Calculated properties

Q: What does DFT-r2SCAN give for NiTi2La (#123) (constrained to the LaSc2Ni lattice)?
A: The density of states within about 0.2 eV of the Fermi level is 1.902 states/eV per atom, the mean Fermi velocity is 1.875 10⁵ m/s, the Drude plasma energy (mean over directions) is 3.440 eV, the Drude plasma energy (in the basal plane) is 3.642 eV, the Drude plasma energy (along c) is 2.997 eV and the resistivity times mean free path, ρλ (mean over directions) is 10.27 10⁻¹⁶ Ω m².

Q: What does DFT-r2SCAN give for ZnTiHf (#107)?
A: The permittivity at 633 nm (ε1) is 7.9 and the permittivity at 633 nm (ε2) is 29.

Task: estimate the DFT-r2SCAN result for Al4GaPd3La2 (#115).
Answer: field gradient Vzz (La) 6.62 ×10²¹ V/m², field gradient's asymmetry (La) 0.44, quadrupole coupling size (La) 33.0 MHz, highest NQR line (La) 6.92 MHz, field gradient Vzz (Ga) -7.53 ×10²¹ V/m² and field gradient's asymmetry (Ga) 0.00

Task: estimate the r2SCAN+rVV10 result for amorphous In65Sn25Si10 oxide (remark: a learned potential made the glass).
Answer: density 6.366 g/cm³, Young's modulus 108.213 GPa, mean coordination of the cations 5.550, mean bond length 2.097 Å and formation energy -1.903 eV/atom

Task: estimate the linear response in r2SCAN result for Nb2Ti2C3Cl2 (#166).
Answer: electron-phonon coupling λ 0.81

Q: What does r2SCAN+rVV10 with HSE06 band edges give for C2/m As2Te3(201) on Immm K2PtS2(001)?
A: The valence offset (film less substrate) is -0.220 eV and the conduction offset (film less substrate) is -1.96 eV.

Q: What does DFT-r2SCAN give for LuH2O2Cl (#11)?
A: The lowest optical phonon at the zone centre (negative if imaginary) is 101.0 cm⁻¹.

Task: estimate the r2SCAN+rVV10 result for CaZn2As2(10-11) deposited on ZnO(10-10).
Answer: work of separation 1.13 J/m², shortest distance across 2.00 Å and interface dipole -0.44 eV

Task: estimate the r2SCAN with HSE06 band edges result for a Mg-for-In substitution in InPS4 (#82).
Answer: emission width at 300 K (electron capture at charge 0) 0.51 eV

Task: estimate the DFT-PBEsol result for the (100) surface of VMo8 (I4/mmm) (9.3 Å film).
Answer: density of states within about 0.2 eV of the Fermi level 0.950 states/eV per atom

Task: estimate the DFT-r2SCAN result for Ru3Hf5 (#123).
Answer: bulk modulus 171 GPa

Task: estimate the r2SCAN+U result for Cu2Co(AsO4)2 (P-1).
Answer: electrons per atom (filled shells, Cu 3d) 9.2, band centre from the valence band top (filled shells, Cu 3d) -3.47 eV, electrons per atom (filled shells, Co 3d) 7.2, band centre from the valence band top (filled shells, Co 3d) -2.76 eV, electrons per atom (filled shells, As 4s) 0.5 and band centre from the valence band top (filled shells, As 4s) -9.25 eV